We ran r2SCAN+rVV10 on PrTbYb2S6 (P21/m) (at 300 K) and found that its lattice contribution to the thermal conductivity is 4.4 W m-1 K-1, its monoisotopic lattice thermal conductivity is 4.4 W m-1 K-1, its κph with boundary scattering for 100 nm grains is 2.7 W m-1 K-1, its phonon thermal diffusivity Dph is 2.6 mm²/s, its constant-volume heat capacity is 1.67 MJ/(m³ K) and its Cv-weighted anharmonic phonon linewidth as % of frequency is 1.2.
When CsCd2VCl8 (cesium cadmium vanadium chloride) (No. 2) is calculated with r2SCAN+U+rVV10, the heat of formation is -1.52 eV atom⁻¹.
We ran HSE06 + SOC on an In0.125Al0.875N/Al0.875Ga0.125N heterostructure, pseudomorphic on In0.125Al0.875N(10−10) and found that its conduction band step from In0.125Al0.875N to Al0.875Ga0.125N is 0.502 eV, its theoretical bandgap of In0.125Al0.875N is 4.41 eV and its theoretical bandgap of Al0.875Ga0.125N is 5.10 eV.
When the Rh-Pt-Zn compound Rh2PtZn8 (No. 71) is calculated with DFT (r2SCAN), the rhodium 4d density of states at the Fermi energy per eV per rhodium atom is 0.44, the platinum 5d density of states at the Fermi energy per eV per platinum atom is 0.19 and the zinc 3d density of states at the Fermi energy per eV per zinc atom is 0.007.
When Zn3MnSe4 (zinc manganese selenide) (No. 215) is calculated with hybrid DFT (HSE06), the theoretical lowest direct bandgap is 2.41 eV and the theoretical band gap with SOC is 2.34 eV.
When Sn3SbSe6 (No. 11) is calculated with r2SCAN+rVV10, the product of resistivity and electron mean free path along the least favourable axis is 155 ×10⁻¹⁶ Ω m².
We ran DFT (r2SCAN) on dissakisite CaLaMgAl2Si3O12(OH) and found that its highest polar longitudinal optical phonon frequency is 3318 cm-1.
When CaCuHg2F8 (calcium copper mercury fluoride) (No. 2) is calculated with DFT (r2SCAN), the hole effective density of states (Nv) at 300 K is 9.5e+20 cm^-3, the splitting between the top valence band and the next same-spin band is 0.35 eV and the magnitude of the VBM offset between spin channels is 0.24 eV.
When SiS glass is calculated with r2SCAN+rVV10 (remark: a learned potential made the glass), the high-frequency dielectric constant is 5.47 and the total static dielectric constant is 7.45.
When PdAu3Re4N8 (palladium gold rhenium nitride) (No. 194) is calculated with DFT (r2SCAN), the theoretical E_gap is 0.00 eV.
When the Ag 3d5/2 core level of BaAg2S2 (barium silver sulfide) (No. 164) is calculated with hybrid DFT (HSE06), the core-level binding energy referenced to the VBM is 365.15 eV.
We ran r2SCAN+rVV10 on 6H-CdI2 (No. 156) and found that its bulk-to-shear modulus ratio is 1.99, its longitudinal sound velocity is 2.35 km s⁻¹, its transverse speed of sound is 1.29 km s⁻¹, its mean sound velocity vm is 1.44 km s⁻¹, its Debye temperature TD is 130 K and its minimal lattice thermal conductivity (k_min) is 0.25 W m-1 K-1. Measurements on CdI2 (CdI2 type, P-3m1) find a longitudinal speed of sound of 2.312 km/s (298 K, Hill average of single-crystal elastic constants, Brillouin scattering), a transverse speed of sound of 1.224 km/s (298 K, Hill average from single-crystal constants, Brillouin scattering) and a Debye temperature of 123.7 K (298 K, from elastic constants, Hill average of single-crystal elastic constants, Brillouin scattering).
We ran optPBE-vdW on Bi_{Sn} (site 4 of 5) in Sn7Ge2Si7 (No. 3) (1 out of 14) (remark: doubtful: it includes the strain energy of another functional's geometry) and found that its substitution energy is 0.97 eV.
When the (20-1) surface of Ag2Ga2Se3S (C2) (ending in Se over Ga, from the bulk band edges) is calculated with DFT (r2SCAN), the surface ionization potential is 5.83 eV.
We ran DFT (r2SCAN) on the Sr-Ca-Li-Sn compound SrCaLi2Sn2 (No. 164) and found that its minimum optical phonon frequency ω_min at the Γ point (imaginary modes negative) is 70.28 cm-1.
We ran DFT (r2SCAN) on CdZnO2 (cadmium zinc oxide) (No. 115) (T/K = 300) and found that its frequency at 50% cumulative lattice thermal conductivity is 64 cm-1 and its frequency at 90% cumulative lattice thermal conductivity is 136 cm-1.